DFT results

orthorhombic BiGaS₃ (Ama2) was studied in G0W0 from r2SCAN, where its computed fundamental band gap from G₀W₀ equals 2.63 eV.